1. Fe₅CoGa₂ intermetallic (Pbam, No. 55), double counting: fixed, bands: r2scan, kelvin: 600: r²SCAN+DMFT at 600 K with a fixed double counting relative DMFT spectral weight of the magnetic ions at the poorer gap edge (taken as 0 for no gap or a gap set by a wide band) 0.00 %, site-averaged persistent magnetic moment μ_Fe in DMFT 1.63 μ_B
2. actinium iron germanide AcFe₂Ge₂ (I4/mmm, No. 139), double counting: fixed, bands: r2scan, kelvin: 600: r²SCAN+DMFT at 600 K with a fixed double counting relative DMFT spectral weight of the magnetic ions at the poorer gap edge (taken as 0 for no gap or a gap set by a wide band) 0.00 %
3. LiFe6Ge4 (R-3m), u: 5.6, double counting: fixed, bands: pbesol, kelvin: 600: PBEsol+DMFT at 600 K with U = 5.6 eV and a fixed double counting relative DMFT spectral weight of the magnetic ions at the poorer gap edge (taken as 0 for no gap or a gap set by a wide band) 0.00 %
4. Ru2CrGa (Fm-3m), double counting: fixed, kelvin: 600: PBEsol+DMFT at 600 K with a fixed double counting relative DMFT spectral weight of the magnetic ions at the poorer gap edge (taken as 0 for no gap or a gap set by a wide band) 0.00 %
5. Fe14AlGe (Cmmm): PBEsol+DMFT at 600 K with a fixed double counting relative DMFT spectral weight of the magnetic ions at the poorer gap edge (taken as 0 for no gap or a gap set by a wide band) 0.00 %, site-averaged persistent magnetic moment μ_Fe in DMFT 1.69 μ_B
6. BeVS3 (C2221), double counting: following, bands: pbesol, kelvin: 600: PBEsol+DMFT at 600 K relative DMFT spectral weight of the magnetic ions at the poorer gap edge (taken as 0 for no gap or a gap set by a wide band) 68 %
7. TiTa2Fe8Al (P3m1): PBEsol+DMFT at 600 K with a fixed double counting relative DMFT spectral weight of the magnetic ions at the poorer gap edge (taken as 0 for no gap or a gap set by a wide band) 0.00 %
8. Hf2Co21B6 (Fm-3m): PBEsol+DMFT at 600 K with a fixed double counting relative DMFT spectral weight of the magnetic ions at the poorer gap edge (taken as 0 for no gap or a gap set by a wide band) 0.00 %, site-averaged persistent magnetic moment μ_Co in DMFT 0.43 μ_B
9. barium molybdenum oxide BaMoO₃ (Pn-3, No. 201): PBEsol+DMFT at 600 K relative DMFT spectral weight of the magnetic ions at the poorer gap edge (taken as 0 for no gap or a gap set by a wide band) 0.00 %
10. TaWNi₆ intermetallic (Pmm2, No. 25): PBEsol+DMFT at 600 K with a fixed double counting relative DMFT spectral weight of the magnetic ions at the poorer gap edge (taken as 0 for no gap or a gap set by a wide band) 0.00 %
11. CrNb11O12 (I4/mmm), double counting: fixed, bands: r2scan, kelvin: 600: r²SCAN+DMFT at 600 K with a fixed double counting relative DMFT spectral weight of the magnetic ions at the poorer gap edge (taken as 0 for no gap or a gap set by a wide band) 0.00 %
12. B₃CMnSc (Pbam, No. 55), double counting: fixed, bands: r2scan, kelvin: 600: r²SCAN+DMFT at 600 K with a fixed double counting relative DMFT spectral weight of the magnetic ions at the poorer gap edge (taken as 0 for no gap or a gap set by a wide band) 0.00 %
13. Sc3TaN4 (Cmmm): PBEsol+DMFT at 600 K relative DMFT spectral weight of the magnetic ions at the poorer gap edge (taken as 0 for no gap or a gap set by a wide band) 0.00 %
14. manganese nickel germanide MnNi₃Ge₂ (P6₃/mmc, No. 194): PBEsol+DMFT at 600 K with a fixed double counting relative DMFT spectral weight of the magnetic ions at the poorer gap edge (taken as 0 for no gap or a gap set by a wide band) 0.00 %
15. vanadium cobalt carbide V₂CoC₂ (I4/mmm, No. 139), j: 0.4, double counting: fixed, bands: pbesol, kelvin: 600: PBEsol+DMFT at 600 K with J = 0.4 eV and a fixed double counting relative DMFT spectral weight of the magnetic ions at the poorer gap edge (taken as 0 for no gap or a gap set by a wide band) 0.00 %
16. magnesium titanium vanadium nitride Mg₂TiVN₄ (I-4m2, No. 119), double counting: fixed, bands: r2scan, kelvin: 600: r²SCAN+DMFT at 600 K with a fixed double counting relative DMFT spectral weight of the magnetic ions at the poorer gap edge (taken as 0 for no gap or a gap set by a wide band) 0.00 %
17. barium lanthanum iron arsenide BaLaFe₄As₄ (P4/mmm, No. 123), double counting: fixed, bands: r2scan, kelvin: 600: r²SCAN+DMFT at 600 K with a fixed double counting relative DMFT spectral weight of the magnetic ions at the poorer gap edge (taken as 0 for no gap or a gap set by a wide band) 0.00 %
18. calcium niobium oxide Ca₉Nb₇O₂₄ (R-3, No. 148), double counting: following, bands: pbesol, kelvin: 600: PBEsol+DMFT at 600 K relative DMFT spectral weight of the magnetic ions at the poorer gap edge (taken as 0 for no gap or a gap set by a wide band) 0.00 %